DFT results

crystal & symmetry & theory & result \\
\hline
Nb1 O6 V2 & P21212 & r2SCAN+U & unit-cell volume (Z = 4) 384.5 Å³; volume per atom 10.68 Å³ \\
Be1 N2 V1 & P63/mmc & PBEsol & unit-cell volume 59.67 Å³; number of formula units Z 2 \\
Pb3 S1 Se3 Zn1 & Amm2 & r2SCAN+rVV10+SOC & unit-cell volume 435.7 Å³; number of atoms in the cell 16; volume per atom 27.23 Å³ \\
Cd1 O6 Pt1 Sn2 & Cmmm & r2SCAN & unit-cell volume 251.8 Å³; number of formula units Z 2 \\
CoNi4Cu3 & P3m1 & EAM (force field) & unit-cell volume 91.03 Å³; number of formula units Z 1; volume per atom 11.38 Å³ \\
As1 Mg4 N6 P1 & Cm & LDA & unit-cell volume 268.4 Å³; number of formula units Z 2 \\
Bi3 In1 Se2 Te4 & Imm2 & PET-OMat-S (machine-learned potential) & unit-cell volume (Z = 2) 658.3 Å³ \\
Al1 O5 Sc1 Ti1 & P-1 & r2SCAN & unit-cell volume 364.2 Å³; number of formula units Z 4 \\
LaPO4 (lanthanum phosphate) & I41/amd & r2SCAN & unit-cell volume 331.0 Å³; number of atoms in the cell 24 \\
Li4CuCoO4 & P2/m & MACE-MPA-0 (machine-learned potential) & unit-cell volume (Z = 1) 97.45 Å³ \\
In3 Mg3 Ni1 Rh2 & P-62m & SevenNet-l3i5 (machine-learned potential) & unit-cell volume 163.2 Å³; number of formula units Z 1 \\
SrMg2Ni & Cmcm & PET-OMat-S (machine-learned potential) & unit-cell volume (16 atoms) 385.2 Å³ \\